First-principles data

- cubic Ag$_{4}$NBr (P$\bar{4}$3m, cubic): PBEsol volume of the conventional unit cell (6 atoms) 137.7 Å³